Calculated properties

When V2Mn3Ga3 (space group Immm) is calculated with r2SCAN with spin–orbit coupling, the orbital moment of V for a-axis magnetisation is -0.019 μ_B and the V orbital moment for magnetization along the b axis is -0.020 μ_B.